* CdMn7In16O32 (P-43m), temperature: 300, grain: 50, mass of: Cd, mass: 200.6: Boltzmann equation in r2SCAN+U, with Cd's mass set to 200.6 (remark: without scattering by spins) orientation-averaged phonon thermal conductivity at room temperature from the Boltzmann transport equation using r²SCAN+U and a modified mass for one element 12.77 W/mK, maximum directional κ_lat at room temperature from the phonon BTE with r²SCAN+U force constants and an artificial mass for one element 12.77 W/mK, smallest principal value of the lattice thermal conductivity tensor at room temperature from the Boltzmann transport equation with r²SCAN+U and a modified mass for one element 12.77 W/mK, ratio of highest to lowest directional lattice thermal conductivity at room temperature from the Boltzmann transport equation with r2SCAN+U and a modified atomic mass for one element 1.00, directionally averaged lattice thermal conductivity of the isotopically pure crystal at room temperature from the Boltzmann transport equation using r²SCAN+U, with an altered atomic mass for one element 12.87 W/mK, r²SCAN+U phonon BTE thermal conductivity in the a direction at room temperature with a modified mass for one atomic species 12.77 W/mK